{"compound": "HfZrS4", "space_group": "P21/m", "system": "isolated sheet, layer count 1", "method": "PBE+D3(BJ)", "energy of cleavage [J/m²]": 0.40}
{"compound": "stage-2 lithiated graphite (LiC12)", "system": "isolated sheet, 2 monolayers", "method": "PET-MAD-S 1.6 (machine-learned potential)", "remark": "doubtful: it includes the strain energy of another functional's geometry", "energy of cleavage [J/m²]": 0.23}
{"compound": "NbWSe4", "space_group": "C2/m", "system": "isolated sheet, 2 monolayers", "method": "PBE+D3(BJ)", "energy of cleavage [J/m²]": 0.64}
{"compound": "Cr2F3Cl3", "space_group": "R3", "system": "isolated sheet, layer count 1", "method": "LDA+U", "energy of cleavage [J/m²]": 0.25}